First-principles data

infinite-layer SrCuO2 (space group P4/mmm)
functional: HSE12s+SOC
volume of the conventional unit cell: 52.12 Å³
number of atoms in the cell: 4

γ-TiAl (space group P4/mmm)
functional: r²SCAN0
volume of the conventional unit cell: 32.60 Å³
number of atoms in the cell: 2

GdBi<sub>2</sub>O<sub>4</sub>F (space group No. 123)
functional: r2SCAN
volume of the conventional unit cell: 125.8 Å³
number of atoms in the cell: 8
volume per atom: 15.73 Å³

PtAg<sub>2</sub>Au (space group No. 123)
functional: EAM (force field)
volume of the conventional unit cell (4 atoms): 64.22 Å³

Nb<sub>3</sub>V<sub>2</sub>B<sub>6</sub> (space group No. 65)
functional: r2SCAN
volume of the conventional unit cell (Z = 2): 219.8 Å³

Pr<sub>2</sub>Cd<sub>6</sub>O<sub>8</sub>(O<sub>2</sub>) (space group No. 14)
functional: r2SCAN
volume of the conventional unit cell: 553.7 Å³
number of formula units Z: 2

chalcopyrite AgFeSe<sub>2</sub>
functional: revTPSS
volume of the conventional unit cell (Z = 4): 375.4 Å³
volume per atom: 23.46 Å³

CuSnPTe (space group No. 160)
functional: PET-MAD-S 1.6 (machine-learned potential)
volume of the conventional unit cell (hexagonal axes): 309.5 Å³
number of formula units Z: 3

BeCu2SnTe4 (space group I-4)
functional: HSE06
volume of the conventional unit cell: 434.1 Å³
number of formula units Z: 2

NdMnO<sub>4</sub> (space group No. 141)
functional: r²SCAN+U
volume of the conventional unit cell: 342.5 Å³
number of atoms in the cell: 24

Mn<sub>3</sub>Ti<sub>2</sub>NbP<sub>6</sub> (space group No. 162)
functional: PBE
volume of the conventional unit cell: 173.7 Å³
number of atoms in the cell: 12

ordered InAs<sub>0.875</sub>Sb<sub>0.125</sub> (space group No. 115)
functional: LDA
volume of the conventional unit cell: 454.1 Å³
number of atoms in the cell: 16
volume per atom: 28.38 Å³

spinel Cu2GeO4 (space group I41/amd)
functional: PBEsol
volume of the conventional unit cell: 307.2 Å³
number of formula units Z: 4

Ba<sub>3</sub>Cu<sub>2</sub>Te (space group No. 156)
functional: r2SCAN
volume of the conventional unit cell: 234.5 Å³
number of formula units Z: 1

NiFeOF<sub>3</sub> (space group No. 31)
functional: r²SCAN+U
volume of the conventional unit cell: 143.6 Å³
number of atoms in the cell: 12

Cs<sub>4</sub>V<sub>5</sub>O<sub>12</sub> (space group No. 164)
functional: PBE+U
volume of the conventional unit cell: 308.9 Å³
number of formula units Z: 1

Mn<sub>2</sub>AlB (space group No. 31)
functional: MACE-MPA-0 (machine-learned potential)
volume of the conventional unit cell (Z = 2): 87.33 Å³
volume per atom: 10.92 Å³

FeV<sub>2</sub>Se<sub>4</sub> (space group No. 8)
functional: r2SCAN
volume of the conventional unit cell: 269.1 Å³
number of formula units Z: 2
volume per atom: 19.22 Å³

LaScAl2O6 (space group I-42m)
functional: PBEsol
volume of the conventional unit cell: 202.1 Å³
number of atoms in the cell: 20
volume per atom: 10.11 Å³

TiW<sub>2</sub>NbCo<sub>8</sub> (space group No. 156)
functional: PBEsol
volume of the conventional unit cell: 141.3 Å³
number of formula units Z: 1

HfTi2InB (space group P4/mmm)
functional: TM
volume of the conventional unit cell: 84.79 Å³
number of atoms in the cell: 5

NaLi<sub>2</sub>GaI<sub>4</sub> (space group No. 139)
functional: LDA
volume of the conventional unit cell: 455.5 Å³
number of atoms in the cell: 16

Pr<sub>2</sub>Pt<sub>2</sub>In (space group No. 127)
functional: PBEsol
volume of the conventional unit cell: 222.9 Å³
number of atoms in the cell: 10
volume per atom: 22.29 Å³

Tl<sub>2</sub>LiIrCl<sub>6</sub> (space group No. 87)
functional: PET-MAD-S 1.6 (machine-learned potential)
volume of the conventional unit cell: 478.0 Å³
number of atoms in the cell: 20
volume per atom: 23.90 Å³